Calculated properties

crystal & method & remark & result & observed \\
\hline
WC-type ZrTe (10-10)/hexagonal NiAs (10-10) stack & r²SCAN+rVV10 & - & interfacial work of separation 0.40 J/m^2; smallest cross-interface atomic separation 3.07 Å; contact potential difference -0.41 eV & - \\
Bi(0001) on HfO2(−111) (baddeleyite structure) & r²SCAN+rVV10 & this method failed a lab check: a work of adhesion's change between two substrates & interfacial work of separation 0.37 J/m^2; work of adhesion (lesser of the work of separation and twice the metal surface energy) 0.37 J/m^2; contact angle θ 78 ° & - \\
monoclinic Ga4GeO8 (20-1)/orthorhombic Sr3As4 (010) stack & r²SCAN+rVV10 & - & interfacial work of separation 1.13 J/m^2; smallest cross-interface atomic separation 2.47 Å; interfacial dipole 2.42 eV & - \\
Pm-3m ScAl3(100) on R-3m RbDyS2(10-11), fit 3 & r²SCAN+rVV10 & this method failed a lab check: work of separation & interfacial work of separation 0.557 J/m^2 & - \\
cubic AcH2 (111)/orthorhombic Si2N2O (110) stack & r²SCAN+rVV10 & this method failed a lab check: work of separation & interfacial work of separation 2.16 J/m^2 & - \\
face-centered cubic Pt (111)/B2 LiTl (111) stack & r²SCAN+rVV10 & - & interfacial work of separation 3.17 J/m^2; smallest cross-interface atomic separation 2.49 Å; contact potential difference 2.62 eV & - \\
TiO2 (101) (I41/amd)/orthorhombic ScAlN2 (100) [wurtzite (11-20)] stack & r²SCAN+rVV10 & - & interfacial work of separation 1.64 J/m^2; smallest cross-interface atomic separation 1.83 Å; interfacial dipole 2.01 eV & - \\
cubic KBr (110)/hexagonal CdSe (10-10) stack, fit 2 & r²SCAN+rVV10 & - & interfacial work of separation 0.283 J/m^2; smallest cross-interface atomic separation 2.72 Å; interfacial dipole -1.37 eV & - \\
P4/nmm PaAs2(001) on Fm-3m NiO(100) & r²SCAN+rVV10 & this method failed a lab check: work of separation & interfacial work of separation 1.39 J/m^2 & - \\
cubic CuBr (110)/cubic BaSnO3 (110) stack & r²SCAN+rVV10 & - & interfacial work of separation 0.895 J/m^2; smallest cross-interface atomic separation 1.91 Å; interfacial dipole 0.310 eV & - \\
monoclinic XeF4 (10-2)/cubic GaN (110) stack & r²SCAN+rVV10 & - & interfacial work of separation 2.31 J/m^2; smallest cross-interface atomic separation 1.47 Å; interfacial dipole 2.12 eV & - \\
trigonal CaZn2As2 (10-11)/tetragonal AlInAs2 (100) [zincblende (110)] stack & r²SCAN+rVV10 & - & interfacial work of separation 0.47 J/m^2; smallest cross-interface atomic separation 2.42 Å; interfacial dipole -0.86 eV & - \\
Fm-3m Al(100) on R-3m Ca2AsI(10-14) & r²SCAN+rVV10 & this method failed a lab check: work of separation & interfacial work of separation 0.71 J/m^2 & - \\
I4/mcm Cr5B3(112) on R-3m Sb(0001) & r²SCAN+rVV10 & - & interfacial work of separation 2.52 J/m^2; smallest cross-interface atomic separation 2.51 Å; contact potential difference 0.73 eV & - \\
hexagonal C (0001)/monoclinic HfSe3 (001) stack & r²SCAN+rVV10 & this method failed a lab check: work of separation & interfacial work of separation 0.335 J/m^2 & - \\
Ga-terminated Ti2GaC (0001) (211 MAX type)–Al3Sc (111) interface & r²SCAN+rVV10 & - & interfacial work of separation 2.43 J/m^2; work of adhesion (lesser of the work of separation and twice the metal surface energy) 2.43 J/m^2; contact angle θ 52 °; vertical distance across the interface 2.29 Å & - \\
Pnnm NiSb2(010) on Pnma Cr3C2(001) & r²SCAN+rVV10 & - & interfacial work of separation 2.32 J/m^2; smallest cross-interface atomic separation 2.37 Å; contact potential difference -0.118 eV & - \\
Fm-3m Ag(111) on Fm-3m DyH2(111) & r²SCAN+rVV10 & - & interfacial work of separation 1.59 J/m^2; smallest cross-interface atomic separation 2.16 Å; contact potential difference 1.54 eV & - \\
tetragonal WO3 (001)/B1 CdO (100) stack & r²SCAN+rVV10 & - & interfacial work of separation 0.372 J/m^2; smallest cross-interface atomic separation 2.43 Å; interfacial dipole 1.73 eV & - \\
face-centered cubic Ag (100)/B3 BeTe (100) stack, fit 2 & r²SCAN+rVV10 & this method failed a lab check: work of separation & interfacial work of separation 1.09 J/m^2 & - \\
cubic PbSe (100)/cubic Li2AgSb (100) stack & r²SCAN+rVV10 & - & interfacial work of separation 0.716 J/m^2; smallest cross-interface atomic separation 2.54 Å; interfacial dipole 0.197 eV & - \\
Pm-3m K3AuO(110) on Fm-3m SrF2(110) & r²SCAN+rVV10 & - & interfacial work of separation 0.828 J/m^2; smallest cross-interface atomic separation 2.41 Å; interfacial dipole -2.04 eV & - \\
orthorhombic Cu2SnTe3 (010)/rhombohedral PtTe (0001) stack & r²SCAN+rVV10 & - & interfacial work of separation 0.33 J/m^2; smallest cross-interface atomic separation 3.27 Å; contact potential difference -0.21 eV & - \\
rhombohedral Bi4Te3 (10-14)/rhombohedral Bi2Te2Se (0001) stack & r²SCAN+rVV10 & - & interfacial work of separation 0.288 J/m^2; smallest cross-interface atomic separation 3.51 Å; interfacial dipole -0.194 eV & - \\
cubic C (100)/cubic Si (100) stack, fit 4 & r²SCAN+rVV10 & - & interfacial work of separation 4.55 J/m^2; smallest cross-interface atomic separation 1.86 Å & - \\
Al2O3 (0001) (corundum structure)–Cu (111) interface & r²SCAN+rVV10 & this method failed a lab check: a work of adhesion's change between two substrates & interfacial work of separation 1.12 J/m^2; work of adhesion (lesser of the work of separation and twice the metal surface energy) 1.12 J/m^2; contact angle θ 113 ° & Cu on Al2O3: work of adhesion = 0.49 J/m² (liquid metal, sessile drop) \\
P63/mmc Nb4AlC3(0001) on Fddd SrN6(011) & r²SCAN+rVV10 & this method failed a lab check: work of separation & interfacial work of separation 2.13 J/m^2 & - \\
cubic NaCl (100)/tetragonal Bi2OS2 (001) stack & r²SCAN+rVV10 & - & interfacial work of separation 0.520 J/m^2; smallest cross-interface atomic separation 2.91 Å; interfacial dipole -0.283 eV & - \\
face-centered cubic Ag (110)/rhombohedral RhF3 (10-14) stack & r²SCAN+rVV10 & this method failed a lab check: work of separation & interfacial work of separation 1.91 J/m^2 & - \\
rutile-type RuO2 (100)/body-centered cubic Na (100) stack, fit 4 & r²SCAN+rVV10 & - & interfacial work of separation 2.35 J/m^2; smallest cross-interface atomic separation 2.19 Å; contact potential difference 3.07 eV & - \\
face-centered cubic Pt (111)/trigonal SiO2 (01-11) stack & r²SCAN+rVV10 & this method failed a lab check: work of separation & interfacial work of separation 1.13 J/m^2 & - \\
Fm-3m LiF(100) on I4/mmm Cs2HgO2(001) & r²SCAN+rVV10 & - & interfacial work of separation 0.205 J/m^2; smallest cross-interface atomic separation 3.20 Å; interfacial dipole 0.314 eV & - \\